{"compound": "orthorhombic Nb6Cr5Ni", "space_group": "Immm, #71", "system": "-3.6% uniaxial strain along [001], other dimensions held", "method": "DFT-r2SCAN", "mean distance to the nearest neighbour [Å]": 2.594, "shortest distance from Ni to its first shell of neighbours [Å]": 2.630, "longest distance from Ni to its first shell of neighbours [Å]": 2.691}
{"compound": "Ta2NiZn3", "space_group": "P63/mmc", "method": "DFT-r2SCAN", "resistivity times mean free path along worst axis [×10⁻¹⁶ Ω m²]": 17.8, "spin polarisation of current [%]": 36}
{"compound": "rhombohedral Cr2S3", "space_group": "R-3", "system": "at 600 K", "method": "DFT-r2SCAN", "median free path (heat carriers) [nm]": 36, "median speed (heat carriers) [km/s]": 3.3, "median lifetime (heat carriers) [ps]": 11}
{"compound": "Sc2NiSn", "space_group": "P21/m", "method": "DFT-r2SCAN", "volume [Å³ per atom]": 20}
{"compound": "triclinic C12H15N3O", "space_group": "P-1, #2", "method": "r2SCAN+rVV10", "shear modulus [GPa]": 5.7, "Young's modulus [GPa]": 14.9, "Poisson ratio": 0.30, "density [g/cm³]": 1.36, "hydrostatic bulk modulus [GPa]": 11.9, "universal anisotropy index": 1.7}
{"compound": "rhombohedral Na2TaBiO6", "space_group": "R3, #146", "system": "-0.8% biaxial strain in the (10-10) plane", "method": "DFT-PBEsol", "remark": "without LO-TO splitting", "highest zone-center phonon frequency [cm⁻¹]": 812}
{"compound": "tetragonal Rh2UO6", "space_group": "P4_2/mnm, #136", "system": "n-type conduction", "method": "HSE06+SOC", "remark": "The electrons are so heavy that they may hop rather than move in bands, which the calculation assumes", "Seebeck coefficient at 900 K (doping 1e+18 per cm³) [μV/K]": -850, "Seebeck coefficient at 900 K (doping 1e+19 per cm³) [μV/K]": -653, "Seebeck coefficient at 900 K (doping 1e+20 per cm³) [μV/K]": -454, "Seebeck coefficient at 900 K (doping 1e+21 per cm³) [μV/K]": -256}
{"compound": "tetragonal SrScS2F", "space_group": "P4/mmm, #123", "method": "DFT-r2SCAN", "field gradient Vzz (F) [×10²¹ V/m²]": 4.85, "field gradient's asymmetry (F)": 0.00}
{"compound": "monoclinic Ni2Zn", "space_group": "C2/m, #12", "method": "DFT-r2SCAN", "states at the Fermi level per eV per atom of its element (Ni 3d)": 0.82, "states at the Fermi level per eV per atom of its element (Zn 3d)": 0.012}
{"compound": "tetragonal ordered Sr0.75Ca0.25S", "space_group": "P4/mmm, #123", "method": "r2SCAN+rVV10", "isochoric specific heat at 298 K [J/(g K)]": 0.435}
{"compound": "Mg2Cu3Ge", "space_group": "R-3m", "system": "neutral Ge vacancy, 24-atom cell", "method": "DFT-r2SCAN", "density of states within about 0.4 eV of the Fermi level [states/eV per atom]": 0.313}
{"compound": "trigonal MgZn2As2", "space_group": "P-3m1, #164", "method": "HSE06+SOC", "undoped conductivity over relaxation time (a, 300 K) [×10¹⁸ per Ω m s]": 3.3e-05, "undoped conductivity over relaxation time (a, 600 K) [×10¹⁸ per Ω m s]": 0.029, "undoped conductivity over relaxation time (a, 900 K) [×10¹⁸ per Ω m s]": 0.36, "undoped conductivity over relaxation time (c, 300 K) [×10¹⁸ per Ω m s]": 3.6e-05, "undoped conductivity over relaxation time (c, 600 K) [×10¹⁸ per Ω m s]": 0.031, "undoped conductivity over relaxation time (c, 900 K) [×10¹⁸ per Ω m s]": 0.37}
{"compound": "orthorhombic Cs2Pu2Cl7", "space_group": "Cmmm, #65", "method": "r2SCAN+rVV10", "site moments (Pu) [μB]": 5.16}
{"compound": "monoclinic ordered Cu2CdSi0.5Ge0.5S4", "space_group": "Pm, #6", "method": "WC", "remark": "doubtful: it includes the strain energy of another functional's geometry", "formation energy [eV per atom]": -0.5}
{"compound": "orthorhombic TaNb2WSe8", "space_group": "Imm2, #44", "method": "rev-vdW-DF2", "formation energy [eV per atom]": -0.8}
{"compound": "cubic Ge(110) on perovskite LaLuO3(100)", "method": "r2SCAN+rVV10", "work of separation [J/m²]": 1.42, "shortest distance across [Å]": 1.88, "interface dipole [eV]": 1.74}
{"compound": "LiMoOsAl", "space_group": "F-43m", "system": "+2.4% biaxial strain in the (001) plane", "method": "DFT-PBEsol", "lowest optical phonon at the zone centre (negative if imaginary) [cm⁻¹]": 174.8}
{"compound": "β-molybdenum monoboride", "system": "-0.5% biaxial strain in the (010) plane", "experiment": "unstrained MoB (β, Cmcm): band gap = 0 eV (metallic, no gap)", "method": "DFT-HSE06", "computed band gap [eV]": 0.0}
{"compound": "monoclinic CsHBrI", "space_group": "Pm, #6", "method": "DFT-r2SCAN", "static dielectric constant": 7}
{"compound": "tetragonal Sn5As4S", "space_group": "I4/mmm, #139", "method": "DFT-r2SCAN", "volume [Å³ per atom]": 24}
{"compound": "orthorhombic PuIn5", "space_group": "Cmmm, #65", "method": "DFT-r2SCAN", "largest atomic moment [μB]": 5.38, "magnetisation [T]": 0.00, "size of the spin polarisation at Fermi level [%]": 0.00, "lead of parallel spins over the best other order [meV per magnetic atom]": -46}
{"compound": "rhombohedral SrCa2Pd3Pt6", "space_group": "R-3m, #166", "method": "DFT-r2SCAN", "interband ε2 (0.5 eV)": 67, "interband ε2 (0.75 eV)": 50, "interband ε2 (1 eV)": 45, "interband ε2 (1.25 eV)": 28, "interband ε2 (1.5 eV)": 32, "interband ε2 (2 eV)": 23}
{"compound": "orthorhombic Ag3OsBr8", "space_group": "C222, #21", "method": "r2SCAN+rVV10", "net magnetic moment [μB per atom]": 0.0}
{"compound": "rhombohedral ordered Cd0.8Zn0.2Se", "space_group": "R3m, #160", "system": "Se antisite on the Zn site (SeZn), in the growth that favours it most", "method": "r2SCAN+rVV10 with HSE06 band edges", "formation energy with Fermi level at valence band top (charge +2) [eV]": 0.74, "formation energy with Fermi level at valence band top (charge +1) [eV]": 0.68, "formation energy with Fermi level at valence band top (charge 0) [eV]": 0.97, "formation energy with Fermi level at valence band top (charge -1) [eV]": 2.45, "formation energy with Fermi level at valence band top (charge -2) [eV]": 4.04}